DFT results

r²SCAN gives triclinic Ti$_{2}$SiO$_{6}$ (P$\bar{1}$, #2) a conventional cell volume (36 atoms) of 409.3 Å³.

GGA-PBEsol predicts that rhombohedral Ba$_{2}$ZnSi (R3m, #160) has a unit-cell volume (hexagonal axes) of 422.5 Å³ and a number of atoms in the cell of 12.

r²SCAN gives monoclinic Dy$_{4}$VMn$_{3}$BeB$_{15}$ (Pm, #6) a volume of the unit cell (24 atoms) of 237.4 Å³ and a volume per atom of 9.890 Å³.

GGA-PBEsol predicts that MgZnTe2 (P-4m2) has a unit cell volume of 244.3 Å³, a number of formula units Z of 2 and a volume per atom of 30.53 Å³.

PET-MAD-S 1.6 (machine-learned potential) gives monoclinic HfSi$_{5}$N$_{8}$ (Pm, #6) a unit cell volume of 159.5 Å³, a number of formula units Z of 1 and a volume per atom of 11.40 Å³.

MACE-MPA-0 (machine-learned potential) gives WV3O8 (C2/m) a cell volume V (Z = 2) of 266.3 Å³.

PET-OMat-S (machine-learned potential) gives trigonal Al$_{2}$NP (P3m1, #156) a unit cell volume of 61.00 Å³, a number of atoms in the cell of 4 and a volume per atom of 15.25 Å³.

rev-vdW-DF2 gives trigonal Sn$_{2}$TiSe$_{3}$Te$_{3}$ (P3m1, #156) a volume of the conventional unit cell (Z = 1) of 246.1 Å³.

SevenNet-l3i5 (machine-learned potential) predicts that cubic ZnCu$_{3}$O$_{4}$ (Pm$\bar{3}$m, #221) has a conventional cell volume (Z = 1) of 77.12 Å³ and a volume per atom of 9.641 Å³.

SevenNet-l3i5 (machine-learned potential) gives trigonal TiGe$_{2}$O$_{6}$ (P$\bar{3}$1m, #162) a unit cell volume (Z = 1) of 89.14 Å³ and a volume per atom of 9.904 Å³.

r²SCAN+rVV10 predicts that monoclinic calcium lanthanum sulfide (Cc, #9) has a volume of the unit cell (28 atoms) of 651.6 Å³.

r²SCAN predicts that hexagonal Zr$_{2}$Rh$_{2}$GaAl (P$\bar{6}$m2, #187) has a unit-cell volume of 99.20 Å³ and a number of atoms in the cell of 6.

r²SCAN gives tetragonal Li$_{2}$Mg$_{3}$SnP$_{4}$ (I$\bar{4}$2m, #121) a unit cell volume of 417.8 Å³ and a number of atoms in the cell of 20.

rVV10 gives trigonal Sr$_{2}$CdI$_{6}$ (P$\bar{3}$1m, #162) a cell volume (9 atoms) of 380.3 Å³.

SevenNet-0 (machine-learned potential) gives Nb2S5 (I4/mmm) a unit cell volume of 482.9 Å³ and a number of atoms in the cell of 14.

OFR2 predicts that tetragonal ScTiNi$_{2}$ (P4/mmm, #123) has a unit-cell volume of 57.55 Å³, a number of atoms in the cell of 4 and a volume per atom of 14.39 Å³.

r²SCAN+rVV10 gives orthorhombic RbGdHgTe$_{3}$ (Cmcm, #63) a unit-cell volume of 843.8 Å³ and a number of formula units Z of 4.

GGA-PBEsol gives monoclinic WMo (P2$_{1}$/m, #11) a conventional cell volume of 62.06 Å³ and a number of formula units Z of 2.

HSE predicts that tetragonal Ru$_{3}$CoNiAl$_{5}$ (P4mm, #99) has a unit cell volume of 125.7 Å³, a number of atoms in the cell of 10 and a volume per atom of 12.57 Å³.

AM05 gives cubic MgHfRuPt (F$\bar{4}$3m, #216) a unit cell volume (Z = 4) of 255.3 Å³.

r²SCAN gives La2SiO5 (P21/c) a unit-cell volume of 469.4 Å³ and a number of atoms in the cell of 32.

vdW-DF predicts that orthorhombic La$_{2}$AgMg (Amm2, #38) (remark: doubtful: it relaxed to a cell whose proportions differ from the given one's by over 8%) has a volume of the unit cell (8 atoms) of 249.3 Å³.

r²SCAN gives orthorhombic Ni$_{5}$Pt$_{7}$ (Cmmm, #65) a unit cell volume (Z = 2) of 326.6 Å³.

r²SCAN gives tetragonal MgAu$_{2}$Al (P4/mmm, #123) a conventional cell volume of 66.52 Å³, a number of atoms in the cell of 4 and a volume per atom of 16.63 Å³.

PET-MAD-S 1.6 (machine-learned potential) gives tetragonal GST124 (I$\bar{4}$m2, #119) a volume of the conventional unit cell (14 atoms) of 445.2 Å³.

r²SCAN+rVV10 predicts that orthorhombic Li$_{4}$La$_{3}$Sb$_{4}$ (Immm, #71) has a unit-cell volume of 559.2 Å³ and a number of atoms in the cell of 22.

HSE12s gives orthorhombic ScMn$_{2}$C$_{2}$ (Fddd, #70) a volume of the conventional unit cell of 413.1 Å³ and a number of formula units Z of 8.

GGA-PBEsol predicts that BaSrHf2O6 (#225) has a conventional cell volume of 562.0 Å³, a number of formula units Z of 4 and a volume per atom of 14.05 Å³.

optPBE-vdW predicts that tetragonal LiBGeO$_{4}$ (I$\bar{4}$, #82) has a unit cell volume of 143.9 Å³, a number of atoms in the cell of 14 and a volume per atom of 10.28 Å³.

LDA gives rhombohedral CoI$_{3}$ (R$\bar{3}$, #148) a unit cell volume (hexagonal axes) of 682.3 Å³ and a number of formula units Z of 6.

LDA predicts that orthorhombic ordered AlAs$_{0.4}$Sb$_{0.6}$ (Imm2, #44) has a unit cell volume (20 atoms) of 516.3 Å³ and a volume per atom of 25.81 Å³.

GGA-PBEsol gives Ti2CdCl4 (C2/m) a volume of the unit cell (14 atoms) of 335.3 Å³.